DFT results

Calculations on N on S's site in chalcopyrite CuAlS2 (I-42d) (in the growth that favours it most) with r2SCAN with HSE06 band edges yield an energy of defect formation with the Fermi level at the gap centre of 1.24 eV. With r2SCAN with HSE06 band edges, we obtain for H_i in orthorhombic SrMgGe (Pnma) (optimal growth conditions for forming the defect) an energy of defect formation with the Fermi level at the gap centre of 0.65 eV. Calculations on F on Se's site in Li8N2Se (I41md) (in the growth that favours it most) with r2SCAN with HSE06 band edges yield an energy of defect formation with the Fermi level at the gap centre of 1.04 eV. Calculations on interstitial H in Ba2LaAg5S6 (C2/m) (in the growth that favours it most) with r2SCAN with HSE06 band edges yield an energy of defect formation with the Fermi level at the gap centre of 1.67 eV. With r2SCAN+rVV10 with HSE06 band edges, we obtain for Li_Zn in cubic ordered Cd0.75Zn0.25Se (P-43m) (optimal growth conditions for forming the defect) an energy of defect formation with the Fermi level at the gap centre of 0.30 eV. With r2SCAN with HSE06 band edges, we obtain for S_i in monoclinic Zn3Se2S (Cc) (optimal growth conditions for forming the defect) (remark: further charges may be stable) an energy of defect formation with the Fermi level at the gap centre of 2.47 eV. Calculations on interstitial H in Rb2K2OI2 (I4/mmm) (in the growth that favours it most) with r2SCAN+rVV10 with HSE06 band edges (remark: further charges may be stable) yield an energy of defect formation with the Fermi level at the gap centre of -0.08 eV. With r2SCAN with HSE06 band edges, we obtain for Ho_Zn in cubic ordered ZnSe0.75S0.25 (P-43m) (optimal growth conditions for forming the defect) an energy of defect formation with the Fermi level at the gap centre of 1.16 eV.